Simulation summary

Ce$_{3}$MnGaS$_{7}$ (P6$_{3}$) | r²SCAN | total magnetic moment per atom: 0.0 μB/atom
Fr2NiCl4 (I4/mmm) | r2SCAN+U+rVV10 | modulus of the Ni atomic spin moment with SO coupling: 1.67 Bohr magnetons
ScCu$_{6}$Al$_{6}$ (Immm) | r²SCAN | DOS(E$_{F}$): 0.24 per eV per atom
Ag$_{3}$At$_{2}$Cl (Imm2) | r2SCAN+rVV10 | 4d-projected electron count per Ag site in the occupied bands: 9.9 | centroid of the occupied Ag 4d PDOS (E$_{VBM}$ = 0): -3.23 eV | 6p-projected electron count per At site in the occupied bands: 5.4 | centroid of the occupied At 6p PDOS (E$_{VBM}$ = 0): -2.50 eV | 3p-projected electron count per Cl site in the occupied bands: 5.6 | centroid of the occupied Cl 3p PDOS (E$_{VBM}$ = 0): -3.68 eV
Ti4Pt4Ge3Si (Pmm2) | r²SCAN | lowest zone-center optical phonon frequency (negative if imaginary): 82.16 cm⁻¹ | average κ$_{L}$ at 300 K: 23.22 W/mK | direction-averaged lattice contribution to the thermal conductivity at 300 K with every element isotopically pure: 23.70 W/mK
B1 calcium selenide | PBE0 | formation energy per atom: -2.2 eV/atom [experiment: formation enthalpy -368.2 kJ/mol (single crystal, 298 K)]
LaScNi2Sn2 (P-3m1), (10-10) surface, 3.8 Å film | PBEsol+DMFT | largest lasting magnetic moment of any d shell in the paramagnetic regime: 0.116 Bohr magnetons | max. instantaneous d moment: 0.987 Bohr magnetons | effective mass enhancement: 1.173
Au2Ga2Al (P63/mmc) | r²SCAN | shear modulus: 27.7 GPa | E: 76.5 GPa | negative ratio of transverse to axial strain: 0.38 | theoretical density: 10 g/cm3 | modulus of hydrostatic compression: 104 GPa | A^U: 5.1